Calculations on PbSiO3 (space group Pm-3m) with PBEsol yield a cell volume V (5 atoms) of 50.85 Å³ and a volume per atom of 10.17 Å³.